Calculated properties

- Cr3Si-type Mo3Si: AM05 volume of the conventional unit cell 114.5 Å³, number of atoms in the cell 8
- Au1 Ga1 Li4 Mg2 in R3m, no. 160: SevenNet-l3i5 (machine-learned potential) unit cell volume (hexagonal axes, 24 atoms) 416.8 Å³
- Co3 P2 Sc1 in P6/mmm, no. 191: PBE unit cell volume 74.59 Å³, number of atoms in the cell 6, volume per atom 12.43 Å³
- YSc4In3N8 in Pm: PBEsol volume of the conventional unit cell 194.0 Å³, number of formula units Z 1
- MnVCl6 in Fdd2: PBE unit-cell volume (Z = 8) 1652 Å³
- B2 NiAl: PBE conventional cell volume (2 atoms) 24.25 Å³, volume per atom 12.12 Å³
- Co1 Ge1 Mn2 N1 in P4/mmm, no. 123: r2SCAN unit cell volume (5 atoms) 60.45 Å³
- Ag2Ga2STe3 in C2: HISS+SOC unit cell volume 447.6 Å³, number of formula units Z 2
- Cs2Ba5Au10Sn2 in R-3m: PBE unit cell volume (hexagonal axes, Z = 3) 1997 Å³
- Fe1 H3 Mn7 O17 in P1, no. 1: r2SCAN+U cell volume 275.5 Å³, number of formula units Z 1, volume per atom 9.840 Å³
- I6 Na2 Pd1 in I4/mmm, no. 139: PET-OMat-S (machine-learned potential) unit cell volume 677.6 Å³, number of atoms in the cell 18
- O4 Ti1 W1 in Cmmm, no. 65: revPBE unit cell volume 134.5 Å³, number of atoms in the cell 12, volume per atom 11.21 Å³
- Bi1 O6 Pb2 Sc1 in Fm-3m, no. 225: HSE06 volume of the unit cell (Z = 4) 563.6 Å³, volume per atom 14.09 Å³
- Al1 Ga1 N2 in Pmn21, no. 31: PBEsol unit cell volume 87.33 Å³, number of atoms in the cell 8, volume per atom 10.92 Å³
- Cr2 Li1 Mo3 O12 in P21/c, no. 14: r2SCAN+U conventional cell volume (Z = 4) 1045 Å³
- Hf7 S1 Te2 in R-3m, no. 166: r2SCAN volume of the unit cell (hexagonal axes) 661.5 Å³, number of atoms in the cell 30
- chalcopyrite MgSnP2: r2SCAN unit cell volume (16 atoms) 399.1 Å³
- Cu4 Nb1 Rh1 in F-43m, no. 216: PET-MAD-S 1.6 (machine-learned potential) cell volume V (Z = 4) 303.5 Å³
- Mg4Te3Se in Pmm2: OFR2 cell volume 247.3 Å³, number of atoms in the cell 8
- LaRhPb in P-62m: r2SCAN cell volume (Z = 3) 216.3 Å³
- Se3 Sr4 Te1 in P4/mmm, no. 123: HSE06 cell volume 261.0 Å³, number of formula units Z 1
- Ni(OH)2 in P-3m1: r2SCAN cell volume V 38.40 Å³, number of formula units Z 1
- SrAlGaS4 in I222: PET-OMat-S (machine-learned potential) unit cell volume (14 atoms) 338.1 Å³
- CoNi3GeSi3 in R3: MACE-MPA-0 (machine-learned potential) unit cell volume (hexagonal axes, Z = 3) 275.9 Å³